Simulation summary

| Crystal | Space group | Theory | Result |
|---|---|---|---|
| Fe5P6TeO24 | P1 | r2SCAN+U | saturation magnetization 0.10 T |
| MnOF | C2 | r2SCAN+U | saturation magnetization 1.44 T |
| Na3VBr6 | C2 | r2SCAN+U+rVV10 | saturation magnetization 0.084 T |
| orthorhombic MnCoSi | - | r2SCAN meta-GGA | saturation magnetization 1.28 T; spin polarization ratio at the Fermi level 1 % |
| Cu2PtF6 | C2/c | r2SCAN+U+rVV10 | saturation magnetization 0.18 T; spin polarization ratio at the Fermi level -87 % |
| CoMnFe(PO4)3 | Pm | r2SCAN+U | saturation magnetization 0.028 T |
| TiCrFeAl | F-43m | r2SCAN meta-GGA | saturation magnetization 0.66 T |
| CuCoS4 | P2/m | r2SCAN meta-GGA | saturation magnetization 0.14 T; spin polarization ratio at the Fermi level 17 % |
| FeCo4Ge | C2/m | r2SCAN meta-GGA | saturation magnetization 1.63 T; spin polarization ratio at the Fermi level -60 % |
| CoFeV4O12 | P1 | r2SCAN+U | saturation magnetization 0.34 T |
| CrFeGe2 | P2_1 | r2SCAN meta-GGA | saturation magnetization 0.87 T; spin polarization ratio at the Fermi level -68 % |
| AgTi2S4 | C2/m | r2SCAN meta-GGA | saturation magnetization 0.047 T; spin polarization ratio at the Fermi level 36 % |
| MnPdAuIn | F-43m | r2SCAN meta-GGA | saturation magnetization 0.75 T; spin polarization ratio at the Fermi level -17 % |
| Ni2Pt3Cu4 | C2/m | r2SCAN meta-GGA | saturation magnetization 0.19 T; spin polarization ratio at the Fermi level -46 % |
| K2GaPuBr6 | P2_1/c | r2SCAN+U | saturation magnetization 0.16 T |
| Ba2AuAl | R3m | r2SCAN+rVV10 | saturation magnetization 0.046 T; spin polarization ratio at the Fermi level 27 % |
| Y2RuGe2 | C2/m | r2SCAN meta-GGA | saturation magnetization 0.021 T; spin polarization ratio at the Fermi level 26 % |
| La5Ge3F | I4/mcm | r2SCAN meta-GGA | saturation magnetization 0.088 T; spin polarization ratio at the Fermi level 62 % |
| LaNi3Pt2 | Cmmm | r2SCAN meta-GGA | saturation magnetization 0.20 T; spin polarization ratio at the Fermi level -49 % |
| Cs6Au2I2Cl | C2/m | r2SCAN+rVV10 | saturation magnetization 0.020 T; spin polarization ratio at the Fermi level 16 % |
| Rb2U3NpO12 | R-3m | r2SCAN meta-GGA | saturation magnetization 0.034 T; spin polarization ratio at the Fermi level 100 % |
| Y2Sc2Si2O | I4/mmm | r2SCAN meta-GGA | saturation magnetization 0.14 T; spin polarization ratio at the Fermi level 26 % |
| K2NaZnF6 | Fm-3m | r2SCAN meta-GGA | saturation magnetization 0.083 T; spin polarization ratio at the Fermi level -100 % |
| Ni5V2O8(OH)4 | C2/m | r2SCAN+U | saturation magnetization 0.32 T |